compound & space group & case & method & remark & result \\
\hline
Ge(IO3)4 & P-1, triclinic & - & r2SCAN+rVV10 & - & occupation n_4s per Ge atom 0.6; normalized first moment of the occupied Ge 4s projected density of states about the VBM -8.77 eV; occupation n_4p per Ge atom 1.0; normalized first moment of the occupied Ge 4p projected density of states about the VBM -5.67 eV; occupation n_5p per I atom 2.2; normalized first moment of the occupied I 5p projected density of states about the VBM -5.27 eV \\
Sr2TaN3 & C2/c, monoclinic & - & DFT-r2SCAN & - & specific heat (300 K) 0.309 J g⁻¹ K⁻¹ \\
La7Co2Ga2 & Cmmm, orthorhombic & - & DFT-r2SCAN & - & calculated band gap 0.0 eV \\
BaGa2O4 (barium gallate) & P6322, hexagonal & - & DFT-r2SCAN & - & occupation n_5p per Ba atom 5.9; normalized first moment of the occupied Ba 5p projected density of states about the VBM -10.38 eV; occupation n_4s per Ga atom 0.5; normalized first moment of the occupied Ga 4s projected density of states about the VBM -5.02 eV; occupation n_4p per Ga atom 0.9; normalized first moment of the occupied Ga 4p projected density of states about the VBM -2.85 eV \\
Lu2Se3 (lutetium(III) selenide) & C2/m, monoclinic & - & PET-OMAD-S (machine-learned potential) & - & formation energy -1.6 eV/atom \\
SiN glass (atomic ratio Si:N = 42.9:57.1) & - & interstitial Fe atom, site average & DFT-r2SCAN & the same calculation in HSE06 failed its lab check in oxides; a learned potential made the glass & transition level ε(3+/2+) measured from the VBM -0.86 eV; transition level ε(2+/1+) measured from the VBM 0.94 eV; transition level ε(1+/0) measured from the VBM 1.90 eV \\
YGaAl & Pnma & - & DFT-r2SCAN & - & formation energy -0.7 eV/atom \\
Ba5Hf4O13 & I4/mmm, tetragonal & [001] axis strained uniaxially by +2% & CHGNet 0.3.0 (machine-learned potential) & - & volume 16 Å3/atom \\
CsKGeTeS2 & C2/m & - & r2SCAN+rVV10 & - & ⟨q_Bader⟩(Cs) 0.80 e; ⟨q_Bader⟩(K) 0.82 e; ⟨q_Bader⟩(Ge) 1.14 e; ⟨q_Bader⟩(Te) -0.75 e; ⟨q_Bader⟩(S) -1.00 e \\
Sc2Pt4GaSi3 & P-4m2, tetragonal & - & DFT-r2SCAN & - & 450 nm reflectance 45 %; 550 nm reflectance 43 %; 633 nm reflectance 48 %; 650 nm reflectance 49 % \\
CaU3P4 & Cmmm, orthorhombic & - & DFT-r2SCAN & - & reflectance trough wavelength 610 nm; reflectance at the dip 32 % \\
PdIn2 & I4/mcm & - & MACE-MPA-0 (machine-learned potential) & - & stiffness matrix element C44 22.46 GPa; highest zone-center phonon frequency of the computed cell 178.8 1/cm; polycrystalline Poisson's ratio ν (Hill average) 0.334; longitudinal sound speed in the polycrystalline material 3.386 km s⁻¹; transverse sound velocity vt of the polycrystalline aggregate 1.690 km s⁻¹; θD from elastic constants 204.2 K \\
V2Ru3Ir3 & P-6m2, hexagonal & recoil-free γ-ray resonance absorption by iridium-193 & DFT-r2SCAN & - & iridium isomer shift referenced to metallic iridium 1.11 mm/s \\
Mg5Rh6P & Immm, orthorhombic & - & DFT-r2SCAN & - & B0 140 GPa \\
Sr2Ir4ZnGe3 & P-4m2, tetragonal & - & DFT-r2SCAN & - & formation energy -0.6 eV/atom \\
SrFeAl4 & Pmma, orthorhombic & - & DFT-r2SCAN & - & mean-field estimate of the ordering temperature 300 K; Curie–Weiss temperature 154 K; total magnon bandwidth W_mag 147 meV; maximum magnon velocity 37 km s⁻¹ \\
MgPd7As2Te2 & I4/mmm, tetragonal & - & DFT-PBEsol & - & density of states within about 0.4 eV of the Fermi energy 0.403 states/eV per atom \\
CaY5Zn6 & Cmmm, orthorhombic & - & DFT-r2SCAN & - & CIE 1976 lightness 75; a* value 1; b* value 1; CIELAB chroma 1 \\
Mg2Ag3Sn & P2/m, monoclinic & - & DFT-r2SCAN & - & Im ε_inter at ħω = 3 eV 9.7; Im ε_inter at ħω = 5 eV 2.1 \\
Mg3RhGa2 & Immm, orthorhombic & [100] axis strained uniaxially by +2% & r2SCAN+SOC & - & density of states within about 0.2 eV of the Fermi energy 0.426 states/eV per atom; E_strain 0.076 meV atom⁻¹; uniaxial stress (+ tensile, − compressive) 0.173 GPa \\
DyPtSb & F-43m & - & DFT-HSE06 & 4f levels left out & calculated band gap 0.8 eV \\
Mg3CuO4 & Cmmm, orthorhombic & - & AM05 & - & density of states within about 0.2 eV of the Fermi energy 0.227 states/eV per atom; spin polarization ratio near the Fermi energy -96.10 %; largest single-site spin moment (m_max) 0.582 μ_B \\
AgHg2AlTe4 & I-42m, tetragonal & pressurized to 1.5 GPa & DFT (LDA) & - & calculated band gap 0.2 eV \\
CaMgSe2 & R-3m, rhombohedral & Se-site N, growth conditions giving the lowest defect formation energy & r2SCAN with HSE06 band edges & - & formation energy (EF = Eg/2) 1.71 eV \\